Computed values

Bi2SeS2 (R-3m) by HSE06+D3 -> calculated direct band gap 1.23 eV, calculated band gap in the presence of spin-orbit coupling 0.46 eV, volumetric mass density 7.23 g/cc, E_hull (compound itself excluded from the hull) 52 meV atom⁻¹
1T-ZrS2 (P-3m1), on the r2SCAN+rVV10 structure by r2SCANh -> calculated direct band gap 2.39 eV
RbVSe2 (Fddd) by r2SCAN+rVV10 -> calculated direct band gap 0.58 eV
FrKH₄ (P1) by HSE06 -> calculated direct band gap 3.86 eV, calculated band gap in the presence of spin-orbit coupling 3.73 eV, calculated minimum direct band gap with spin-orbit coupling 3.85 eV
SrSiAs₂ (I4̄2d) by HSE06 -> calculated direct band gap 1.58 eV, calculated band gap in the presence of spin-orbit coupling 1.34 eV
NaLi₂Ba₄AgB₄S₁₂ (Pc) by HSE06 -> calculated direct band gap 3.52 eV, volumetric mass density 3.22 g/cc, E_hull (compound itself excluded from the hull) 27 meV atom⁻¹
triclinic TlSbS₂, structure relaxed with r2SCAN+rVV10 by mBJ -> calculated direct band gap 1.73 eV; vs experiment: smallest direct gap = 1.69 eV (300 K, reflectivity)
melilite-type Sr₂MgSi₂O₇, structure relaxed at the r²SCAN level by DD-RSH-CAM with spin-orbit coupling -> calculated direct band gap 9.03 eV
Be2B2O5 (Cmc21) by HSE06 -> calculated direct band gap 9.73 eV
C₁₂H₁₀CrO₃S (P2₁) by r2SCAN+rVV10 -> calculated direct band gap 3.27 eV
NaSr3CoO6 (R-3c) by HSE06 -> calculated direct band gap 2.15 eV
BePo (F4̄3m) by HSE06+D3 -> calculated direct band gap 2.87 eV, calculated band gap in the presence of spin-orbit coupling 1.22 eV, volumetric mass density 7.67 g/cc, E_hull (compound itself excluded from the hull) -86 meV atom⁻¹; vs experiment: density = 7.3 g/cm³ (sphalerite)